Computed values

monoclinic YRuF6 (space group C2/m, monoclinic) by r²SCAN shifted to the HSE06 gap -> calculated onset above band gap 0.17 eV, onset of direct absorption at 10 per μm 7.18 eV, direct absorption at 589 nm 0.00 per μm, efficiency of an ideal solar cell 0.5 μm thick by direct absorption 2.2 %
HgZnS2 (space group Pmn21), Hg vacancy, in the growth that favours it most by r²SCAN with HSE06 band edges (remark: further charges may be stable) -> formation energy with Fermi level in mid gap 1.36 eV
Co2Pt3 (space group I4/mmm) by r2SCAN meta-GGA -> density 16.98 g/cm³, energy above competing phases 3 meV/atom, cohesive energy 5.44 eV/atom, states at Fermi level 0.68 per eV per atom
orthorhombic K2MnTe2 (space group Ibam, orthorhombic) by r²SCAN+rVV10 -> mean on site force constant (K) 27 N/m, mean on site force constant (Mn) 90 N/m, mean on site force constant (Te) 71 N/m
monoclinic C8H10CdCl2N4 (space group Pc, monoclinic) by r²SCAN+rVV10 shifted to the HSE06 gap -> refractive index at long wavelengths 1.73, electronic permittivity 2.98, refractive index at 589 nm 1.76, birefringence at long wavelengths 0.193, birefringence at 589 nm 0.217, Abbe number 31
orthorhombic SrHfTe3 (space group Pnma, orthorhombic) by r²SCAN+rVV10 -> field gradient Vzz (Sr) 0.44 ×10²¹ V/m², field gradient's asymmetry (Sr) 0.91, quadrupole coupling size (Sr) 3.22 MHz, highest NQR line (Sr) 0.499 MHz, field gradient Vzz (Hf) -8.29 ×10²¹ V/m²
monoclinic Ba2AgAlS4 (space group P2_1/c, monoclinic) by r²SCAN+rVV10 -> rms displacement at 298 K (Al, a) 0.091 Å, rms displacement at 298 K (Al, b) 0.104 Å, rms displacement at 298 K (Al, c) 0.094 Å, rms displacement at 298 K (S, a) 0.104 Å, rms displacement at 298 K (S, b) 0.143 Å, rms displacement at 298 K (S, c) 0.109 Å
BaTe (100) (Fm-3m)/MoTe2 (0001) (P6_3/mmc) by r²SCAN+rVV10 -> work of separation 0.326 J/m², shortest distance across 3.74 Å, interface dipole -0.320 eV
tetragonal ScMnFeC2 (space group I-4m2, tetragonal) by r2SCAN meta-GGA -> unscreened plasma energy of free electrons 4.17 eV, least unscreened plasma energy over polarisations 3.87 eV, lowest plasmon 12.61 eV, sunlight absorbed by an opaque piece 45 %, daylight through a 10 nm film 25 %, width of hyperbolic range 0.00 eV
orthorhombic BaNi2In (space group Pmma, orthorhombic) by r2SCAN meta-GGA -> interband ε2 (3 eV) 8.7, interband ε2 (5 eV) 4.1
monoclinic RbAlP (space group C2/m, monoclinic), -1.6% strain applied along the [010] axis by TASK -> hole mass (harmonic mean over directions) 0.559 m_e
ZnAl2O4 spinel (space group Fd-3m), +3.6% biaxial strain in the (111) plane, other dimensions held by r²SCANh -> calculated smallest direct gap 4.909 eV
monoclinic Ca5Ir2 (space group C2/c, monoclinic) by r2SCAN meta-GGA -> states at the Fermi level per eV per atom of its element (Ca 3d) 0.24, states at the Fermi level per eV per atom of its element (Ir 5d) 0.21
cubic MgMnCr4O8 (space group F-43m, cubic) by r²SCAN+U, for one domain at 0 K -> size of the longitudinal piezoelectric coefficient d along c 0.0 pC/N
tetragonal K2Mg2AsP (space group P4mm, tetragonal), Co replacing Mg, optimal growth conditions for forming the defect by r²SCAN+rVV10 with HSE06 band edges -> formation energy with Fermi level in mid gap 1.11 eV
monoclinic Na4Ni3Pd3 (space group Cm, monoclinic) by DFT-LDA (remark: doubtful: it includes the strain energy of another functional's geometry) -> energy of mixing from Na2Pd3 and Na2Ni3 in the Immm structure -5.878 meV/atom
hexagonal Ca6CoN5 (space group P6_3/mcm, hexagonal) by r2SCAN meta-GGA -> formation energy -0.91 eV/atom
tetragonal MgNiIr4Ga2 (space group P4/mmm, tetragonal) by r²SCAN + SOC -> spin magnetisation 0.22 T
triclinic C6H6BrCdNO3 (space group P-1, triclinic), hole carriers by r²SCAN + SOC (remark: The holes are so heavy that they may hop rather than move in bands, which the calculation assumes) -> Seebeck coefficient at 900 K (doping 1e+18 per cm³) 805 μV/K, Seebeck coefficient at 900 K (doping 1e+19 per cm³) 607 μV/K, Seebeck coefficient at 900 K (doping 1e+20 per cm³) 408 μV/K, Seebeck coefficient at 900 K (doping 1e+21 per cm³) 208 μV/K
monoclinic Na2DyHoS4 (space group P2/m, monoclinic) by r2SCAN meta-GGA -> electron mass (along b) 0.49 m_e, electron mass (at 3° from a) 0.50 m_e, electron mass (at 3° from the normal to the ab plane) 0.73 m_e
amorphous SiO2/largely crystalline HfO2 with an oxide layer of 75% Rb and 25% Y by r²SCAN with HSE06's opening (remark: a learned potential made the glass) -> calculated slab gap 4.207 eV
triclinic C18H22N2O10 (space group P-1, triclinic) by r²SCAN+rVV10 -> volume 8.5 Å³/atom
tetragonal In2AlSb3 (space group I-4m2, tetragonal) by HSE06 + SOC -> undoped carriers of each sign (600 K) 4.4e+15 per cm³, undoped carriers of each sign (900 K) 1.1e+17 per cm³
orthorhombic Mg4AgGa3 (space group Pmma, orthorhombic) by r2SCAN meta-GGA -> unscreened plasma energy of free electrons 7.25 eV, least unscreened plasma energy over polarisations 6.85 eV, lowest plasmon 12.65 eV, plasmonic quality −ε1/ε2 at 633 nm 2.0, sunlight absorbed by an opaque piece 16 %, daylight through a 10 nm film 24 %